DFT-r2SCAN predicts that the (100) surface plane of FeNb$_5$ (Cmmm) (4.5 Å film) has a work function φ of 4.29 eV.
DFT-r2SCAN gives Ga$_3$IrPd$_2$Zn$_3$ (P$\bar{6}$2m) an electronic density of states at the Fermi level N(E$_F$) of 0.27 per eV per atom.
PET-OMAD-S (machine-learned potential) gives In$_4$SnTe$_5$ (I4/mmm) (remark: without LO-TO splitting) a highest phonon wavenumber at q = 0 (without LO–TO splitting) of 117 cm-1.
DFT-r2SCAN gives AlBa$_2$In (Imm2) a stiffness coefficient c$_{11}$ of 65.7 GPa, a stiffness coefficient c$_{12}$ of 7.1 GPa, a stiffness coefficient c$_{13}$ of 17.1 GPa, a stiffness coefficient c$_{22}$ of 54.2 GPa, a stiffness coefficient c$_{23}$ of 23.2 GPa and a stiffness coefficient c$_{33}$ of 36.1 GPa.
DFT-r2SCAN gives V12Ni8GeSi3 (R-3m) an average vacancy-set energy of 2.13 eV.
SevenNet-0 (machine-learned potential) predicts that SrPdF5 (Immm) (remark: doubtful: it relaxed to a cell whose proportions differ from the given one's by over 8%) has a ΔH$_f$ of -2.36 eV atom⁻¹.
r2SCAN+rVV10 gives C$_{10}$H$_3$Br$_2$Cl$_2$IN$_2$ (P1) a B/G ratio of 2.25, a v$_l$ of 2.57 km/s, a S-wave velocity V$_S$ of 1.36 km/s, an average sound velocity of 1.52 km/s, a T$_D$ of 178 K and a theoretical minimum κ$_L$ of 0.46 W m⁻¹ K⁻¹.
r2SCAN+rVV10 predicts that a-SiSrO$_x$N$_y$ (Si:Sr = 83:17, O:N = 33:67) (remark: a learned potential made the glass) has a density of 3.15 g/cm^3.
DFT-r2SCAN gives an arsenic-on-selenium substitution (next to 1 Cu and 2 Sb) in BaCu$_2$Sb$_2$Se$_6$ (P$\bar{1}$) (1 in 18) a cell parameter a of 6.150 Å, a cell length b of 7.404 Å, a unit-cell edge length c of 8.688 Å, an average nearest-neighbor distance at the 3-coordinate dopant site of 2.572 Å and a change in average atomic volume of -0.717 %.
r2SCAN+rVV10 predicts that Br$_{15}$PtZr$_6$ (Im$\bar{3}$m) has a 400–700 nm absorption cross section per volume of a sphere in water in the small-particle limit of 9.2 μm²/μm³ and a 700–1350 nm absorption cross section per volume of a sphere in water in the small-particle limit of 1.7 μm²/μm³.
DFT-r2SCAN predicts that BaSF6 (C2) has a hull distance of 119 meV atom⁻¹, a cohesion energy of 3.85 eV atom⁻¹ and a density of 3.90 g/cm^3.
DFT-HSE06 gives Cu$_2$MgTa (P4/mmm) (on the lattice of MgTaRu2) a N(E) within ~0.2 eV of E$_F$ of 0.328 states/eV per atom and a mean carrier speed at the Fermi energy of 6.553 10⁵ m/s.
r2SCAN+rVV10 shifted to the HSE06 gap gives C$_{12}$H$_{10}$Br$_2$N$_2$Zn (P$\bar{1}$) a static index of refraction (electronic only) of 1.92, an ion-clamped dielectric constant of 3.68, a refractive index n (λ = 589 nm) of 2.06, a long-wavelength refractive-index anisotropy of 0.535, a 589 nm birefringence of 0.763 and a direct absorption edge (α = 1 μm⁻¹) of 2.97 eV.
DFT-r2SCAN predicts that Sc2Zn5Ga (Cmcm) has a mean Bader effective charge Q$_B$ of Sc of 1.55 e, a mean Bader effective charge Q$_B$ of Zn of -0.43 e and a mean Bader effective charge Q$_B$ of Ga of -0.94 e.
r2SCAN with HSE06 band edges predicts that a tin-on-bismuth substitution in BiLuO$_3$ (C2/c) (in the growth that favours it most) has a charge-state 0 formation energy (E$_F$ at the VB maximum) of 1.99 eV and a charge-state -1 formation energy (E$_F$ at the VB maximum) of 4.04 eV.
DFT-r2SCAN predicts that Th2Ru6C5 (P4/mbm) has a ρλ product along the least favorable axis of 23.8 ×10⁻¹⁶ Ω m².
r2SCAN+U+rVV10 predicts that K2NiBr6 (Fm-3m) has a mean Bader effective charge Q$_B$ of K of 0.87 e, a mean Bader effective charge Q$_B$ of Ni of 0.92 e and a mean Bader effective charge Q$_B$ of Br of -0.44 e.
DFT-r2SCAN gives Nb3B4 (Immm) (at 300 K) a force from third-order IFCs as % of that from second-order IFCs at classical thermal displacements of 11, a 4ph percentage of the scattering rate of heat-carrying modes of 3 and a percentage of lattice thermal conductivity from wave-like tunnelling of 0.00.
evGW0@r2SCAN predicts that O$_8$PbRb$_2$Se$_2$ (R$\bar{3}$m) has a calculated E$_g$ (direct) of 6.684 eV.
DFT-r2SCAN predicts that Ir$_6$LaNd$_2$ (Imma) has a bulk modulus K of 195 GPa.
r2SCAN+SOC predicts that Cr$_2$MnTi (F$\bar{4}$3m) has a μ₀M_spin of 0.18 T.
DFT-r2SCAN gives Ti6PtAs2 (P-62m) a 400–700 nm absorption cross section per volume of a sphere in water in the small-particle limit of 14 μm²/μm³ and a 700–1350 nm absorption cross section per volume of a sphere in water in the small-particle limit of 3.8 μm²/μm³.
DFT-HSE06 predicts that In5N2PSb2 (Cm) has a calculated band gap of 0.00 eV.
DFT-r2SCAN predicts that the 119Sn Mössbauer effect in BaBiSn$_4$ (Immm) has a Sn isomer shift δ (vs. CaSnO$_3$ or SnO$_2$) of 2.44 mm/s, an electric quadrupole splitting at the tin nucleus of 1.06 mm/s, a tin electric field gradient (V$_{zz}$) of -12.2 ×10²¹ V/m² and an electric field gradient asymmetry η at the tin nucleus of 0.56.
r2SCAN+rVV10 predicts that K8Sb2Se (Immm) has an energy separation ΔE to the next valence band of 0.01 eV.
r2SCAN+rVV10 gives AmO2(IO3)2 (P21/c) a total magnetic moment per atom of 0.00 μ_B/atom.
evGW0 predicts that MgZrN2 (I41/amd) has a calculated band gap of 1.73 eV.
SevenNet-l3i5 (machine-learned potential) predicts that Mg4SSe2Te (C222) (C222 order) has a bulk modulus K of 41 GPa.
DFT-r2SCAN predicts that the (11$\bar{2}$0) surface plane of PtTeY$_2$ (R$\bar{3}$m) (4.1 Å film) has an E$_{surf}$ of 0.92 J m-2.
r2SCAN+rVV10 gives Ge$_5$SbTe$_4$ (I4/mmm) a 400–700 nm absorption cross section per volume of a sphere in water in the small-particle limit of 5.7 μm²/μm³ and a 700–1350 nm absorption cross section per volume of a sphere in water in the small-particle limit of 1.3 μm²/μm³.
r2SCAN+rVV10 and r2SCAN predicts that Sb$_2$Sr$_2$Zn (Cmc2$_1$) has a phonon frequency ω of the mode with the highest Raman intensity of 111 cm-1, a percentage share of the strongest Raman line in the spectrum's area of 20, a Raman scattering efficiency of the most intense mode of 1900 ×10⁻⁹ per cm per sr, a total Raman scattering efficiency S of 9700 ×10⁻⁹ per cm per sr and a directionally averaged high-frequency permittivity of 10.26.
DFT-r2SCAN predicts that Ir$_7$PtRh$_2$ (P$\bar{1}$) has a rhodium electric field gradient (V$_{zz}$) of -0.50 ×10²¹ V/m².